According to DFT-LDA, Pb4SSe2Te [No. 66] has a unit-cell volume of 905.2 Å³ and a number of formula units Z of 4. According to r²SCAN+D3(BJ), Mo2SnS6 (molybdenum tin sulfide) [No. 156] has a unit-cell volume (9 atoms) of 173.7 Å³ and a volume per atom of 19.30 Å³. According to r²SCAN+U, NiGaO3 (nickel gallium oxide) [No. 2] has a unit cell volume (10 atoms) of 94.40 Å³. At the r²SCAN+rVV10 level, Ba2SrBiN (barium strontium bismuth nitride) [No. 38] shows a unit-cell volume of 318.0 Å³ and a number of formula units Z of 2. At the DFT (PBEsol) level, Co8SiGe3 [No. 221] shows a unit-cell volume of 150.1 Å³ and a number of formula units Z of 1. At the SevenNet-0 (machine-learned potential) level, Nb3Mo3Ge2Si [No. 189] shows a unit cell volume of 145.8 Å³, a number of atoms in the cell of 9 and a volume per atom of 16.20 Å³. According to r2SCAN meta-GGA, ZrIr3B4 [P63/m] has a unit cell volume (16 atoms) of 175.8 Å³. According to r²SCAN+SOC, intermetallic BaRhZn2 [No. 166] has a cell volume V (hexagonal axes) of 281.6 Å³ and a number of atoms in the cell of 12.